{"formula": "N3 Ta1 Y1 Zr1", "sg": "No. 11", "xc": "DFT-r2SCAN", "EFG tensor eigenvalue V_zz for Y [×10²¹ V/m²]": -1.70, "asymmetry parameter of the electric field gradient at Y": 0.19, "EFG tensor eigenvalue V_zz for Zr [×10²¹ V/m²]": 5.65, "asymmetry parameter of the electric field gradient at Zr": 0.21, "magnitude of C_Q(Zr) [MHz]": 24.1, "maximum zirconium nuclear quadrupole resonance (NQR) frequency [MHz]": 7.16}
{"formula": "Ga1 In3 Pt12", "sg": "No. 123", "xc": "DFT-r2SCAN", "calculated SOC-corrected band gap [eV]": 0.00}
{"formula": "B6 Bi5 Cs4 Sb6", "sg": "No. 146", "xc": "DFT-r2SCAN", "phonon MFP at 50% of cumulative κ_L at 300 K from the Boltzmann transport equation with r2SCAN [nm]": 16.0, "proportion of heat-carrying phonon scattering due to four-phonon interactions in an r2SCAN BTE calculation at 300 K [%]": 14.0}
{"formula": "Ag1 La4 Zn1", "sg": "No. 123", "xc": "DFT-r2SCAN", "EFG tensor eigenvalue V_zz for Ag [×10²¹ V/m²]": -3.46, "asymmetry parameter of the electric field gradient at Ag": 0.00, "EFG tensor eigenvalue V_zz for Zn [×10²¹ V/m²]": -1.25, "asymmetry parameter of the electric field gradient at Zn": 0.00, "magnitude of C_Q(Zn) [MHz]": 3.68, "maximum zinc nuclear quadrupole resonance (NQR) frequency [MHz]": 1.10}
{"formula": "LuRu3B", "sg": "Pm-3m", "xc": "DFT-HSE06", "K_0 [GPa]": 221}
{"formula": "O1 Se3 Te1", "sg": "No. 1", "xc": "r2SCAN + spin-orbit coupling", "remark": "The undoped crystal's own electrons and holes change the coefficient by 10 μV/K or more up to 10¹⁸ per cm³ at 900 K, and the second set's often at heavier doping and lower temperature too. Those values hang on the gap, and on giving electrons and holes the same relaxation time. r2SCAN usually makes a gap too narrow. HSE06 gives these bands a gap of 1.70 eV", "thermoelectric power of the undoped crystal along its lowest-resistivity direction at 600 K [μV/K]": 731, "thermoelectric power of the undoped crystal along its lowest-resistivity direction at 900 K [μV/K]": 508, "thermopower S at 600 K (undoped, direction of second-highest electrical conductivity) [μV/K]": -105, "thermopower S at 900 K (undoped, direction of second-highest electrical conductivity) [μV/K]": -68}
{"formula": "CaFeHf2N4", "sg": "Cmcm", "xc": "DFT-r2SCAN", "largest sphere-integrated spin magnetisation [μB]": 2.71}
{"formula": "Fe1 Nb6 W1", "sg": "No. 139", "xc": "DFT-r2SCAN", "Nb 4d PDOS at E_F (states/eV/Nb atom)": 0.64, "W 5d PDOS at E_F (states/eV/W atom)": 0.53, "Fe 3d PDOS at E_F (states/eV/Fe atom)": 0.55}
{"formula": "Hf₅Si₃/Si(001) interface, with B segregation", "xc": "DFT-r2SCAN", "γ_int [J/m²]": 0.92}
{"formula": "K1 O3 Pt1", "sg": "No. 148", "xc": "DFT-r2SCAN", "shear modulus [GPa]": 30.8, "Young's modulus of elasticity [GPa]": 81.8, "Poisson ratio (ν)": 0.33, "ρ [g/cm^3]": 6.31, "bulk modulus −V(∂P/∂V) [GPa]": 75.5, "universal elastic anisotropy index": 0.92}
{"formula": "C₃₀H₂₈N₆NiO₄S₂", "sg": "No. 2", "xc": "r2SCAN+rVV10", "occupation n_2p per N atom": 3.4, "barycentre of the filled part of the N 2p band referenced to the valence band edge E_v [eV]": -5.74, "occupation n_1s per H atom": 0.6, "barycentre of the filled part of the H 1s band referenced to the valence band edge E_v [eV]": -6.83, "occupation n_3d per Ni atom": 8.6, "barycentre of the filled part of the Ni 3d band referenced to the valence band edge E_v [eV]": -1.30}
{"formula": "In2AsP", "sg": "Pna21", "xc": "DFT-HSE06", "magnetic moment [μB per atom]": 0.0}